crystal	space group	theory	result
monoclinic KNa₃O₅Ru	C2/m, #12	r2SCAN meta-GGA	mean Ru spin magnetic moment including the spin polarization it induces 2 Bohr magnetons
triclinic MnPO₃F·2H₂O	P1̄, #2	r2SCAN+U+rVV10	mean Mn spin magnetic moment including the spin polarization it induces 5 Bohr magnetons
trigonal CoGaIO₆	P3̄1c, #163	r2SCAN meta-GGA	mean Co spin magnetic moment including the spin polarization it induces 3 Bohr magnetons
rhombohedral AgNiSe₂	R3̄m, #166	r2SCAN meta-GGA	mean Ni spin magnetic moment including the spin polarization it induces 0.94 Bohr magnetons
monoclinic MnNa₂Se₆Zr₂	C2/m, #12	r2SCAN+rVV10	mean Mn spin magnetic moment including the spin polarization it induces 5 Bohr magnetons
monoclinic Cl₅Li₂Mn	Cm, #8	r2SCAN+U	mean Mn spin magnetic moment including the spin polarization it induces 4 Bohr magnetons
triclinic MnPS₄	P1̄, #2	r2SCAN+rVV10	mean Mn spin magnetic moment including the spin polarization it induces 4 Bohr magnetons